Formula	Space group	Method	Remark	Theoretical electronic band gap [eV]
triclinic C₁₂H₁₆Br₂CuN₄O₂	#2	HSE	-	2.70
Na2DyBiS4	P2/m	HSE	4f levels left out	2.73
Lu4Te3SeS3	C2	HSE	-	2.06
orthorhombic Cr1 Cu1 Ni1 O4	#74	r2SCAN+U	-	0.00